Calculations on the (202̄1) hexagonal Al₃Pd₂U surface (No. 191) with r²SCAN yield a work function of 3.88 eV.
Calculations on the Si_V defect in tetragonal Cu₆NbTe₈V (No. 111) with HSE06 yield a transition level above valence band (0/-1) of 0.24 eV and a transition level below conduction band (0/-1) of 1.11 eV.
With HSE06, we obtain for a random substitutional alloy of LuNiₓCo₁₋ₓO₃ (x = 0.25) (No. 62) a calculated band gap of 1.16 eV.
Calculations on the S_O defect (site 1 of 3) in monoclinic Ba₂Hf₃O₈ (No. 12) (1 in 16) with HSE06 yield a substitution energy of 2.80 eV.
With r²SCAN, we obtain for MgHfF6 (R-3) a gap slope with pressure of 491 meV/GPa, a calculated gap slope with log volume of -3.67 eV, a calculated least direct gap slope with log volume of -3.67 eV and a hydrostatic bulk modulus of 7.5 GPa.
Calculations on the single-layer InSe/Cu(100) interface with r²SCAN+rVV10 with HSE06 band edges (remark: this method failed a lab check: a barrier's change between two contacts, against spectra) yield an electron barrier of 0.249 eV and a hole barrier of 2.16 eV.
Calculations on tetragonal Ge₃MgPt₄Sr₂ (No. 115) with r²SCAN yield a states at the Fermi level per eV per atom of its element (Sr 4d) of 0.50, a states at the Fermi level per eV per atom of its element (Pt 5d) of 0.38, a states at the Fermi level per eV per atom of its element (Ge 4s) of 0.048 and a states at the Fermi level per eV per atom of its element (Ge 4p) of 0.65.
With r²SCAN, we obtain for the 99Ru Mössbauer spectrum of RuIr3Ga4 (Pmmm) an isomer shift against Ru metal (Ru) of -0.65 mm/s, a quadrupole coupling (Ru) of -0.36 mm/s, a field gradient Vzz (Ru) of -4.65 ×10²¹ V/m² and a field gradient's asymmetry (Ru) of 0.20.
Calculations on rhombohedral AsCl₆NaTl₂ (No. 148) with r²SCAN+rVV10 yield an energy above hull of 30 meV/atom, a cohesive energy of 2.93 eV/atom, a density of 4.51 g/cm³ and a formation energy with spin-orbit coupling of -1.215 eV/atom.
Calculations on Y4AuTeS2 (P2/m) with r²SCAN yield a mean Bader basin volume (Y) of 16.0 Å³, a mean Bader basin volume (Au) of 35.9 Å³, a mean Bader basin volume (Te) of 38.1 Å³ and a mean Bader basin volume (S) of 28.3 Å³.
Calculations on orthorhombic Ge₂Na₂S₅ (No. 63) with r²SCAN yield a gap slope with pressure of -125 meV/GPa, a calculated gap slope with log volume of 2.52 eV, a calculated least direct gap slope with log volume of 2.18 eV and a hydrostatic bulk modulus of 20.1 GPa.
Calculations on the v_Cd× defect in cubic CdTe₄Zn₃ (No. 215) (Cd-rich) with r²SCAN+rVV10 yield a formation energy of 2.53 eV.
Calculations on trigonal S₄Te₂Zr₃ (No. 156) (-1% biaxial strain in the (0001) plane) with rVV10 yield a volume of 25.4 Å³/atom.
With r²SCAN, we obtain for Na2ZrGeS5 (Cmc21) a calculated least direct gap of 1.36 eV.
With r²SCAN, we obtain for monoclinic BCuSSe (No. 9) a band edge's slope at 300 K (valence edge at a fixed lattice) of -0.06 meV/K, a band edge's zero point shift (valence edge at a fixed lattice) of 11 meV and a band edge's shift at 300 K (valence edge at a fixed lattice) of -5 meV.
With r²SCAN+rVV10, we obtain for Mg₄Nb₂O₉(0001) [P3̄c1] covered by Hf₂S(0001) [P6₃/mmc] a shortest distance across of 2.12 Å and an interface dipole of 2.47 eV.
With r²SCAN, we obtain for the v_Ba× defect in double perovskite Ba₂InO₆Ta (Ba-rich) a formation energy of 9.77 eV.
Calculations on monoclinic Ba₂K₃NpS₆ (No. 12) with r²SCAN+rVV10 yield an energy above hull of 31 meV/atom, a cohesive energy of 4.41 eV/atom, a density of 3.81 g/cm³ and a formation energy with spin-orbit coupling of -1.865 eV/atom.
With r²SCAN, we obtain for monoclinic PdZn₁₁Zr (No. 12) a volume of 14.7 Å³/atom.
Calculations on Li on Be's site in Cu2BeSiS4 (I-42m) (in the growth that favours it most) with r²SCAN with HSE06 band edges (remark: further charges may be stable) yield a formation energy with Fermi level in mid gap of -0.39 eV.
Calculations on the (310) monoclinic AgAs₂O₈Sr₂ surface (No. 12) (outermost layer 2 O, subsurface O, from the bulk band edges) with r²SCAN yield a surface electron affinity of 5.76 eV.
With r²SCAN, we obtain for tetragonal Co₂Fe₄MnNi (No. 139) a lowest optical phonon at the zone centre (negative if imaginary) of 157.1 cm⁻¹.
Calculations on orthorhombic CuLaSeSrTe₂ (No. 63) with r²SCAN+rVV10 yield a field gradient Vzz (Te) of 15.9 ×10²¹ V/m², a field gradient's asymmetry (Te) of 0.35, a field gradient Vzz (Se) of 13.0 ×10²¹ V/m² and a field gradient's asymmetry (Se) of 0.80.
With PBEsol, we obtain for the Ru_Co defect (next to 4 Al, 4 Co and 4 Ta) in tetragonal Al₃Co₃NbTa (No. 99) (1 in 12) a density of states within about 0.4 eV of the Fermi level of 0.788 states/eV per atom, a spin polarisation near the Fermi level of 1.93 %, a net spin moment of the cell of 2.295 μB and a largest spin moment on one atom of 0.258 μB.
With r²SCAN+rVV10, we obtain for monoclinic Au₃F₈ (No. 14) a barrier to sliding of 20.54 meV/Å² and a barrier to sliding, at the harder gap if there are two of 20.54 meV/Å².
With r²SCAN+rVV10, we obtain for monoclinic As₂Cl₆O₂ (No. 14) a formation energy of -0.84 eV/atom.
Calculations on tetragonal Ga₄InSc₅ (No. 123) with r²SCAN yield a colour CIELAB (L*) of 80, a colour CIELAB (a*) of 0.00, a colour CIELAB (b*) of 1 and a colour CIELAB (C*) of 1.
Calculations on Ni8Zn (I4/mmm) with r²SCAN+rVV10 yield an energy of the cheapest swap of two unlike atoms of -0.17 eV.
Calculations on tetragonal Ge₃MnRh₄Y₂ (No. 115) with r²SCAN yield a resistivity times mean free path along worst axis of 45.8 ×10⁻¹⁶ Ω m².
Calculations on tetragonal AgIr₂La₅ (No. 140) with r²SCAN yield a log moment slope with log volume of -3.01 and a hydrostatic bulk modulus of 43.3 GPa.
With PBEsol, we obtain for tetragonal AgAlCd₂S₄ (No. 121) a formation energy of -0.69 eV/atom.
With r²SCAN, we obtain for tetragonal Bi₃CaPd₁₂ (No. 123) a field gradient Vzz (Ca) of 0.73 ×10²¹ V/m², a field gradient's asymmetry (Ca) of 0.00, a quadrupole coupling size (Ca) of 0.724 MHz and a highest NQR line (Ca) of 0.155 MHz.